Calculated properties

According to r2SCAN+rVV10, rhombohedral K<sub>3</sub>Sm<sub>3</sub>HfS<sub>8</sub> (R-3m) has a splitting of the top two valence bands of 0.00 eV.
According to r2SCAN+rVV10, trigonal Cs<sub>3</sub>TlW<sub>2</sub>S<sub>8</sub> (P-3m1) has a splitting of the top two valence bands of 0.08 eV.
According to r2SCAN+rVV10, orthorhombic BaYAgTe<sub>2</sub>Se (Cmcm) has a splitting of the top two valence bands of 0.03 eV.
At the r2SCAN level, orthorhombic LaPO<sub>4</sub> (Pnma) shows a splitting of the top two valence bands of 0.00 eV.
At the r2SCAN+rVV10 level, rhombohedral RbTlAg<sub>2</sub>Cl<sub>6</sub> (R3) shows a splitting of the top two valence bands of 0.00 eV.
According to r2SCAN+rVV10, orthorhombic RbHTe (Amm2) has a splitting of the top two valence bands of 0.03 eV.
According to r2SCAN+rVV10, monoclinic C<sub>10</sub>H<sub>22</sub>Cl<sub>4</sub>Cu<sub>2</sub>N<sub>2</sub> (P2<sub>1</sub>/c) has a splitting of the top two valence bands of 0.00 eV.
At the r2SCAN level, rhombohedral Sr<sub>4</sub>SnO<sub>6</sub> (R-3c) shows a splitting of the top two valence bands of 0.00 eV.
At the r2SCAN level, monoclinic K<sub>3</sub>NaSn<sub>2</sub>O<sub>6</sub> (C2/m) shows a splitting of the top two valence bands of 0.00 eV.
According to r2SCAN+rVV10, BaSnH2Cl8 (P-1) has a splitting of the top two valence bands of 0.21 eV.
According to r2SCAN+rVV10, monoclinic CsBeI<sub>3</sub> (C2/m) has a splitting of the top two valence bands of 0.08 eV.
According to r2SCAN+rVV10, YInTeSe (R3m) has a splitting of the top two valence bands of 1.10 eV.
At the r2SCAN level, Cu2Cd3P10 (R3m) shows a splitting of the top two valence bands of 0.00 eV.
At the r2SCAN level, PbCeV2O8 (I-4m2) shows a splitting of the top two valence bands of 1.23 eV.
According to r2SCAN, rhombohedral Rb<sub>4</sub>Y<sub>3</sub>InO<sub>8</sub> (R-3m) has a splitting of the top two valence bands of 0.00 eV.
According to r2SCAN, tetragonal MgNb<sub>2</sub>O<sub>6</sub> (P4<sub>2</sub>/mnm) has a splitting of the top two valence bands of 0.26 eV.
According to r2SCAN+rVV10, monoclinic CsNaSrCl<sub>4</sub> (P2<sub>1</sub>/m) has a splitting of the top two valence bands of 0.09 eV.
At the r2SCAN+rVV10 level, monoclinic Tb(OH)<sub>2</sub>Br (P2<sub>1</sub>/m) shows a splitting of the top two valence bands of 0.10 eV.
At the r2SCAN+rVV10 level, ordered Rb$_{0.5}$K$_{1.5}$NaAs (#156) shows a splitting of the top two valence bands of 0.00 eV.
According to r2SCAN+rVV10, rhombohedral KInSbH (R3m) has a splitting of the top two valence bands of 0.00 eV.
According to r2SCAN, monoclinic Tl<sub>2</sub>TiW<sub>3</sub>O<sub>12</sub> (C2) has a splitting of the top two valence bands of 0.02 eV.
According to r2SCAN, LuVO4 (Cmcm) has a splitting of the top two valence bands of 0.00 eV.
According to r2SCAN, monoclinic La<sub>2</sub>HgOsO<sub>8</sub> (C2/m) has a splitting of the top two valence bands of 0.18 eV.
According to r2SCAN+rVV10, triclinic C<sub>10</sub>H<sub>16</sub>Ag<sub>2</sub>I<sub>4</sub>N<sub>4</sub> (P-1) has a splitting of the top two valence bands of 0.11 eV.
At the r2SCAN level, trigonal Fr<sub>3</sub>KTe<sub>2</sub>O<sub>8</sub> (P-3m1) shows a splitting of the top two valence bands of 0.00 eV.
According to r2SCAN+rVV10, triclinic (C<sub>6</sub>H<sub>10</sub>N<sub>2</sub>)Cl<sub>2</sub> (P-1) has a splitting of the top two valence bands of 0.31 eV.
At the r2SCAN+rVV10 level, C12H9ClN4O6 (P21) shows a splitting of the top two valence bands of 0.00 eV.
According to r2SCAN, orthorhombic PtSiSb (Pbca) has a splitting of the top two valence bands of 0.10 eV.
According to r2SCAN+rVV10, triclinic C<sub>32</sub>H<sub>24</sub>Br<sub>4</sub>N<sub>8</sub>O<sub>10</sub>Zn (P-1) has a splitting of the top two valence bands of 0.02 eV.
According to r2SCAN, Li4Ra3P4 (Immm) has a splitting of the top two valence bands of 0.15 eV.
At the r2SCAN level, trigonal RbInMo<sub>2</sub>O<sub>8</sub> (P-3m1) shows a splitting of the top two valence bands of 0.00 eV.
At the r2SCAN+rVV10 level, triclinic CsTiSeS<sub>2</sub> (P-1) shows a splitting of the top two valence bands of 0.31 eV.